First-principles data

BCN [Imm2, #44] by r2SCAN+rVV10 → magnetic moment 0.00 μB/atom
S$_4$I [C2/c, #15] by r2SCAN+D4 → magnetic moment 0.00 μB/atom
NaBaP [P-62m] by optB86b-vdW → magnetic moment 0.00 μB/atom
P$_5$I$_3$O$_9$ [R3m, #160] by r2SCAN+D4 → magnetic moment 0.00 μB/atom
Au$_2$BaKSb$_2$ [P$\bar{3}$m1, #164] by r2SCAN+rVV10 → magnetic moment 0.00 μB/atom
Li4Pt4BeB [P4/m] by DFT (r2SCAN) → magnetic moment 0.00 μB/atom
V$_6$MnO$_7$ [P$\bar{3}$m1, #164] by r2SCAN+U → magnetic moment 0.00 μB/atom
Sn$_2$La$_3$Si [Cmcm, #63] by DFT (r2SCAN) (remark: the magnetic order is undecided) → magnetic moment 0.11 μB/atom
AlDyO$_3$ perovskite by hybrid DFT (HSE06) (remark: 4f moments left out) → magnetic moment 0.00 μB/atom
Ca2FeCdSn2 [P4/nmm] by DFT (r2SCAN) → magnetic moment 0.00 μB/atom
CaSrBaSeO$_6$ [F$\bar{4}$3m, #216] by DFT (r2SCAN) → magnetic moment 0.00 μB/atom
CdCaLi$_2$ [Fm$\bar{3}$m, #225] by DFT (r2SCAN) → magnetic moment 0.00 μB/atom
Lu4SnCN2 [P3m1] by DFT (r2SCAN) → magnetic moment 0.00 μB/atom
Ca2Ga2O5 [Ima2] by DFT (r2SCAN) → magnetic moment 0.00 μB/atom
Ta$_2$CaCs$_2$O$_7$ [I4/mmm, #139] by r2SCAN+rVV10 → magnetic moment 0.00 μB/atom
Y4BiO4Br [Cmme] by DFT (r2SCAN) → magnetic moment 0.00 μB/atom
VSO$_4$ [Cmcm, #63] by r2SCAN+U → magnetic moment 0.00 μB/atom
RbLiN$_2$O$_6$ [C2, #5] by DFT (r2SCAN) → magnetic moment 0.00 μB/atom
Ti2CuSb3 [P-4m2] by DFT (r2SCAN) (remark: the magnetic order is undecided) → magnetic moment 0.08 μB/atom
BeGa2Te4 [I-4] by r2SCAN+rVV10 → magnetic moment 0.00 μB/atom
Zn$_3$Pa [P6$_3$/mmc, #194] by DFT (r2SCAN) → magnetic moment 0.00 μB/atom
SnCdCs$_2$Te$_4$ [I$\bar{4}$2m, #121] by r2SCAN+rVV10 → magnetic moment 0.00 μB/atom
AgCaSb [Pnma, #62] by hybrid DFT (HSE06) → magnetic moment 0.00 μB/atom
TlPtGd$_2$ [P4/mmm, #123] by DFT (r2SCAN) → magnetic moment 2.77 μB/atom
RhBaH$_2$ [Cmcm, #63] by r2SCAN+rVV10 → magnetic moment 0.06 μB/atom
Pd$_2$KSi$_2$ [I4/mmm, #139] by DFT (r2SCAN) → magnetic moment 0.00 μB/atom
NiCs$_2$O$_2$ [I4/mmm, #139] by DFT (PBEsol) → magnetic moment 0.40 μB/atom
RuMnRe$_3$ [C2/m, #12] by DFT (r2SCAN) → magnetic moment 0.00 μB/atom
KNb3Sb5 [P6/mmm] by DFT (r2SCAN) → magnetic moment 0.00 μB/atom
Na5YW4O16 [I41/a] by DFT (r2SCAN) → magnetic moment 0.00 μB/atom
SrCuSi2O6 [I4/m] by DFT (r2SCAN) → magnetic moment 0.00 μB/atom
Ag$_2$Ba$_3$Te$_4$ [Cm, #8] by r2SCAN+rVV10 → magnetic moment 0.00 μB/atom